r2SCAN meta-GGA run on PtPd5As [P4/mmm], -0.75% biaxial strain in the (001) plane finished: strain component in the direction normal to (001) = 0.932 %